Simulation summary

trigonal CaZn2As2 (calcium zinc arsenide) (space group P-3m1) by DFT (r2SCAN) -> volume of the conventional unit cell 103.9 Å³, number of formula units Z 1, volume per atom 20.79 Å³
hexagonal La2YI3 (lanthanum yttrium iodide) (space group P6322) by r²SCAN+rVV10 -> volume of the conventional unit cell (12 atoms) 379.3 Å³
K2Sb2SSe3 (space group P1) by LAK -> volume of the conventional unit cell 264.8 Å³, number of formula units Z 1, volume per atom 33.10 Å³
tetragonal tungsten silicide by DFT-PBE -> volume of the conventional unit cell (6 atoms) 82.06 Å³, volume per atom 13.68 Å³
monoclinic Ta3Nb2VAsP5 (space group Cm) by DFT-PBEsol -> volume of the conventional unit cell (Z = 2) 368.5 Å³, volume per atom 15.35 Å³
tetragonal Ti2MnFeIr2Ga2 (space group P-4m2) by DFT (r2SCAN) -> volume of the conventional unit cell 112.3 Å³, number of formula units Z 1
cubic VGe3 (vanadium germanide) (space group Pm-3n) by SCAN (remark: doubtful) -> volume of the conventional unit cell 129.2 Å³, number of atoms in the cell 8, volume per atom 16.15 Å³
orthorhombic intermetallic PtPdNiGa (space group Pmmm) by OFR2 -> volume of the conventional unit cell 53.74 Å³, number of atoms in the cell 4
trigonal ScGeIO6 (space group P312) by HISS -> volume of the conventional unit cell 116.8 Å³, number of atoms in the cell 9, volume per atom 12.98 Å³
L10 CoPt (space group P4/mmm) by DFT-PBEsol -> volume of the conventional unit cell 25.84 Å³, number of atoms in the cell 2
hexagonal BaLa3P3S (space group P-6m2) by PET-OMat-S (machine-learned potential) -> volume of the conventional unit cell (Z = 1) 268.1 Å³
tetragonal Sr5S4Te (space group I4/m) by PET-MAD-S 1.6 (machine-learned potential) -> volume of the conventional unit cell 589.9 Å³, number of formula units Z 2
cubic chromic iodide (CrI3) (space group Pm-3m) by PET-OMat-S (machine-learned potential) -> volume of the conventional unit cell (Z = 1) 132.6 Å³
orthorhombic intermetallic SrPdAl3 (space group Fmm2) by AM05 -> volume of the conventional unit cell 410.6 Å³, number of formula units Z 4, volume per atom 20.53 Å³
orthorhombic intermetallic HfTiNi2Sn2 (space group Pmn21) by PET-MAD-S 1.6 (machine-learned potential) -> volume of the conventional unit cell 215.2 Å³, number of formula units Z 2
trigonal CrNiSe2 (chromium nickel selenide) (space group P-3m1) by DFT-PBE -> volume of the conventional unit cell (4 atoms) 66.30 Å³
tetragonal Tb5ZnS4 (terbium zinc sulfide) (space group I4/m) by DFT (r2SCAN) -> volume of the conventional unit cell 440.0 Å³, number of atoms in the cell 20, volume per atom 22.00 Å³
rhombohedral ordered Cd0.6Hg0.4Te (space group R3m) by Stillinger-Weber (force field) -> volume of the conventional unit cell (hexagonal axes, 30 atoms) 1016 Å³
RhPb (space group P63/mmc) by DFT (r2SCAN) -> volume of the conventional unit cell (Z = 2) 82.48 Å³
monoclinic CsNb3Se3 (cesium niobium selenide) (space group P21/m) by DFT (r2SCAN) -> volume of the conventional unit cell (14 atoms) 391.0 Å³
ScTaNi2Al2 (space group Cmc21) by DFT (r2SCAN) -> volume of the conventional unit cell 348.0 Å³, number of atoms in the cell 24
monoclinic Zn2CdHgTe2Se2 (space group C2) by SevenNet-0+D3(BJ) (machine-learned potential) -> volume of the conventional unit cell 456.1 Å³, number of formula units Z 2
tetragonal LuSi2TaO8 (space group I-4m2) by MACE-MPA-0 (machine-learned potential) -> volume of the conventional unit cell 265.7 Å³, number of atoms in the cell 24, volume per atom 11.07 Å³
monoclinic ordered CdGeSb1.5P0.5 (space group C2) by DFT-PBEsol -> volume of the conventional unit cell (16 atoms) 455.8 Å³